Simulation summary

Mn₂Bi₃O₇ [No. 36] by r2SCAN meta-GGA (remark: another spin order may be lower) => net moment 9.0 μB/formula unit
CaAlC2 [P21/m] by r2SCAN+rVV10 => magnetic moment per formula unit 0.00 μB
Fe₂Ni₇ [No. 162] by WC => net magnetisation per formula unit 9.71 μ_B
YScAl [No. 62] by r2SCAN meta-GGA => net moment 0.00 μB/formula unit
Ba₃SrGa₃Al₃O₁₂Te [No. 146] by r2SCAN meta-GGA => net magnetic moment 0.00 μB per formula unit
CuSi₂O₅ [No. 12] by r2SCAN+U+rVV10 (remark: the magnetic order is undecided) => net moment 1.00 μB/formula unit
IrSi₂₃O₄₇F [No. 38] by r2SCAN0 => magnetic moment per formula unit 0.00 μB
CrPtPd₆ [No. 123] by optB86b-vdW (remark: other calculations of this phase find no net moment) => magnetic moment 2.17 μB per formula unit
Na5Au3Hf4O12 [Cmcm] by r2SCAN meta-GGA => total spin moment 0.00 μB/formula unit
Ca₂MgWO₆ (calcium magnesium tungstate) [No. 148] by r2SCAN meta-GGA => net magnetic moment 0.00 μB per formula unit
Fe₂PdB₂ [No. 127] by PBEsol+SOC (remark: another spin order may be lower) => total spin moment per formula unit 3.60 μB
LuCu2Si2 [I4/mmm] by r2SCAN meta-GGA => magnetic moment per formula unit 0.00 μB
CsAgFeCl₆ [No. 5] by r2SCAN+U+rVV10 => magnetic moment per formula unit 0.00 μB
NaTaS₃ [No. 63] by rev-vdW-DF2 => magnetic moment 0.00 μB/formula unit
BaAl₂ThO₆ [No. 123] by r2SCAN meta-GGA => total spin moment per formula unit 0.00 μB
manganese aluminate spinel [No. 227] by optB88-vdW (remark: in its own antiferromagnetic order) => total magnetic moment 0.00 μB/formula unit
ScZr4N5 [I4/m] by r2SCAN meta-GGA => net magnetic moment 0.00 μB per formula unit
SmErO₃ [No. 62] by r2SCAN meta-GGA (remark: 4f moments left out) => total spin moment per formula unit 0.00 μB
NaNi₂S₂ [No. 139] by r2SCAN+rVV10 => net magnetisation per formula unit 0.00 μ_B
NiTh₄N₃ [No. 63] by r2SCAN meta-GGA => magnetic moment 0.00 μB/formula unit
CuSiAsSe [Pmn21] by r2SCAN meta-GGA => net magnetic moment 0.00 μB per formula unit
TiAlO₃ [No. 148] by DFT (PBE) (remark: other calculations of this phase find no net moment) => total spin moment per formula unit 1.0 μB
Cd₃SeI₄ [No. 1] by HSE06 hybrid DFT => magnetic moment 0.00 μB/formula unit
Sn₂TaO₆ [No. 65] by r2SCAN+rVV10 => total spin moment per formula unit 0.00 μB
Co₃NiGa₂ [No. 164] by DFT (PBEsol) (remark: another spin order may be lower) => magnetic moment 1.95 μB/formula unit
Cu₃Be₂O₅ [No. 5] by r2SCAN+U => total spin moment 0.00 μB/formula unit
KCo₂P₂ [No. 139] by r2SCAN meta-GGA => magnetic moment per formula unit 0.00 μB
full-Heusler Ru₂VSi by rVV10 (remark: in its own antiferromagnetic order) => net moment 0.00 μB/formula unit
Cs₄MoO₄(O₂) [No. 5] by r2SCAN+rVV10 => total spin moment 0.00 μB/formula unit
HfTaSe [No. 129] by vdW-DF-cx => net moment 0.00 μB/formula unit
Pb₂OIF [No. 67] by r2SCAN+rVV10 => total spin moment 0.00 μB per formula unit
CoRhBi₂ [No. 25] by r2SCAN+rVV10 (remark: the magnetic order is undecided) => magnetic moment 1.91 μB per formula unit